formula; space group; method; result
TlAsTe₂; P2/c, no. 13; r²SCAN; unit-cell volume (8 atoms) 255.9 Å³
calcium tellurite; P2₁, no. 4; r²SCAN; unit cell volume (30 atoms) 515.4 Å³
Ni₄FeGa₅; P4/mmm, no. 123; GGA-PBEsol; "volume of the conventional unit cell 117.9 Å³; number of atoms in the cell 10"
1T-germanium disulphide; P-3m1, no. 164; r2SCAN+rVV10; "unit cell volume 59.46 Å³; number of formula units Z 1"
Zr₄O₅F; P-42m, no. 111; r²SCAN; "conventional cell volume 114.6 Å³; number of formula units Z 1; volume per atom 11.46 Å³"
Ag₃Sn₆As; P-3m1, no. 164; r²SCAN; "cell volume V 252.9 Å³; number of atoms in the cell 10; volume per atom 25.29 Å³"
ZrSiO4; C2/m; r²SCAN; "cell volume V 292.3 Å³; number of atoms in the cell 24"
AlSnF₅; Imma, no. 74; r2SCAN+rVV10; "volume of the conventional unit cell 442.1 Å³; number of formula units Z 4; volume per atom 15.79 Å³"
pyrite-type magnesium dioxide; -; RPBE; cell volume (Z = 4) 121.0 Å³
Hg₂Cd₂S₃Te; R3m, no. 160; HISS; "unit cell volume (hexagonal axes) 657.0 Å³; number of atoms in the cell 24; volume per atom 27.37 Å³"
AgBi; Pmma, no. 51; BLYP; unit cell volume (8 atoms) 217.1 Å³
Ba₂ZrGeO₆; P4/mmm, no. 123; MACE-MPA-0 (machine-learned potential); "unit cell volume 140.8 Å³; number of formula units Z 1; volume per atom 14.08 Å³"
ThNi3Pt2; P6/mmm; r²SCAN; "unit cell volume 95.52 Å³; number of atoms in the cell 6"
tin(IV) oxide; Pbcn, no. 60; r²SCAN; "conventional cell volume 287.5 Å³; number of atoms in the cell 24; volume per atom 11.98 Å³"
Pb₃GeO₄; Cm, no. 8; rVV10; "conventional cell volume 295.1 Å³; number of atoms in the cell 16"
LuMgPd; P-62m, no. 189; r²SCAN; "volume of the conventional unit cell 185.0 Å³; number of atoms in the cell 9; volume per atom 20.56 Å³"